First-principles data

Compound & Symmetry & Theory & Result \\
\hline
anti-CdI2-type Ta$_2$C & - & r²SCAN-L & cell volume V (Z = 1) 41.66 Å³ \\
monoclinic BaGa$_4$Se$_7$ & #7 & BLYP & cell volume V 727.0 Å³; number of formula units Z 2; volume per atom 30.29 Å³ \\
CaZnGe2O6 & R-3 & MACE-MPA-0 (machine-learned potential) & volume of the conventional unit cell (hexagonal axes) 384.2 Å³; number of atoms in the cell 30 \\
orthorhombic Pb$_2$InNbO$_6$ & #38 & AM05 & volume of the unit cell 289.7 Å³; number of formula units Z 2 \\
Pt2AuAl & P4/mmm & MACE-MPA-0 (machine-learned potential) & unit cell volume 62.33 Å³; number of formula units Z 1; volume per atom 15.58 Å³ \\
tetragonal YSc$_4$Al$_5$ & #123 & r2SCAN & conventional cell volume (10 atoms) 199.7 Å³ \\
monoclinic Hf$_3$ZrNi$_4$Ga$_2$Sb$_2$ & #5 & HSE06 & unit cell volume 421.8 Å³; number of atoms in the cell 24 \\
cinnabar (HgS) & - & LDA & cell volume V (Z = 3) 125.8 Å³ \\
trigonal HfSnSSe$_3$ & #156 & PBE+D3(BJ) & volume of the unit cell 146.3 Å³; number of formula units Z 1 \\
Ba2Ac5As3S4 & I4/mmm & r2SCAN & conventional cell volume 889.8 Å³; number of atoms in the cell 28; volume per atom 31.78 Å³ \\
tetragonal Sr$_2$Pt$_3$AuAs$_4$ & #115 & r2SCAN & volume of the conventional unit cell (Z = 1) 204.3 Å³ \\
tetragonal Ta$_3$Au & #123 & LDA & unit cell volume 67.93 Å³; number of atoms in the cell 4; volume per atom 16.98 Å³ \\
hexagonal ScS & #194 & SevenNet-l3i5 (machine-learned potential) & unit-cell volume (Z = 2) 72.17 Å³; volume per atom 18.04 Å³ \\
orthorhombic Tl$_2$VIBr$_5$ & #44 & r²SCAN+U+rVV10 & cell volume 550.6 Å³; number of formula units Z 2 \\
orthorhombic TiMo$_3$Se$_6$Te$_2$ & #44 & r²SCAN+D3(BJ) & unit cell volume 528.5 Å³; number of formula units Z 2 \\
(C4H6O6)(C4H4N2) & P1 & r²SCAN+rVV10 & cell volume V 229.3 Å³; number of atoms in the cell 26 \\